Within r2SCAN, Ca4CuIr (space group C2/c) is found to have an interband ε2 (0.5 eV) of 63, an interband ε2 (0.75 eV) of 45, an interband ε2 (1 eV) of 34, an interband ε2 (1.25 eV) of 24, an interband ε2 (1.5 eV) of 17 and an interband ε2 (2 eV) of 10.

Within r2SCAN, Ca2Pd3Sn4Zn (space group P-4m2) is found to have an interband ε2 (0.5 eV) of 63, an interband ε2 (0.75 eV) of 35, an interband ε2 (1 eV) of 25, an interband ε2 (1.25 eV) of 18, an interband ε2 (1.5 eV) of 15 and an interband ε2 (2 eV) of 9.1.

Bi2Ir2Zr5 (space group Cmce) was studied in r2SCAN, where its interband ε2 (3 eV) equals 18 and its interband ε2 (5 eV) equals 12.

AlLaMg2Pt4 (space group R-3m) was studied in r2SCAN, where its interband ε2 (0.5 eV) equals 73, its interband ε2 (0.75 eV) equals 58, its interband ε2 (1 eV) equals 48, its interband ε2 (1.25 eV) equals 41, its interband ε2 (1.5 eV) equals 35 and its interband ε2 (2 eV) equals 18.